When orthorhombic Fe₂PtNi (space group Pmm2, #25) is calculated with DFT-PBEsol (remark: another spin order may be lower), the net magnetic moment is 6.36 μB per formula unit.